Q: What does DFT-r2SCAN give for a neutral selenium vacancy defect (site 1 of 4) in NbWMo2Se8 (Imm2, orthorhombic) (24-atom supercell) (remark: doubtful: the average over energy may be far from the value at the Fermi level itself, and can even change the other way)?
A: The density of states within about 0.4 eV of the Fermi energy is 0.142 states/eV per atom.

Q: What does DFT-r2SCAN give for LaMg4Ag2 (P4_2/mnm, tetragonal)?
A: The hyperbolic window width is 0.00 eV and the average interband contribution to Im(ε) in the 800–2500 nm range is 49.

Q: What does r²SCAN+rVV10 give for a rhombohedral PdCoO2(01-15)/rhombohedral InSe(0001) junction (remark: this method failed a lab check: work of separation)?
A: The ideal work of separation (W_sep) is 1.06 J m⁻².

Task: estimate the DFT-r2SCAN result for ScZrZn6 (Amm2, orthorhombic).
Answer: number of 3d electrons per scandium atom in filled states 2.4, centre of gravity of the occupied Sc 3d states with respect to the Fermi energy -1.66 eV, number of 4d electrons per zirconium atom in filled states 4.0, centre of gravity of the occupied Zr 4d states with respect to the Fermi energy -1.84 eV, number of 3d electrons per zinc atom in filled states 10 and centre of gravity of the occupied Zn 3d states with respect to the Fermi energy -7.46 eV